Calculated properties

r²SCAN gives Be3Ti7N9 (P3m1) a net spin moment of 0.00 μ_B/atom.
r²SCAN predicts that As3 Cu1 Li4 Mn2 (No. 194) has a net spin moment of 0.00 μ_B/atom.
r2SCAN+rVV10 predicts that Sm1 Te2 Tl1 (No. 166) (remark: 4f moments left out) has a net spin moment of 0.00 μ_B/atom.
r²SCAN gives In1 Mo4 O6 (No. 127) a net spin moment of 0.00 μ_B/atom.
r2SCAN+rVV10 predicts that rubidium hexabromotitanate(IV) (No. 225) has a net spin moment of 0.00 μ_B/atom.
r²SCAN predicts that As2 Cl1 Cu1 (No. 160) has a net spin moment of 0.00 μ_B/atom.
r²SCAN predicts that Ni3V2S6 (C2/m) has a net spin moment of 0.18 μ_B/atom.
r²SCAN predicts that Ba1 Be1 O6 Si2 (No. 1) has a net spin moment of 0.00 μ_B/atom.
r2SCAN+rVV10 predicts that lithium orthoniobate (No. 12) has a net spin moment of 0.00 μ_B/atom.
r2SCAN+rVV10 gives KNaTi2O5 (Cm) a net spin moment of 0.00 μ_B/atom.
r²SCAN predicts that CaGe2 (I41/amd) has a net spin moment of 0.00 μ_B/atom.
r2SCAN+rVV10 gives Cl5 Mg1 Pd1 (No. 2) a net spin moment of 0.00 μ_B/atom.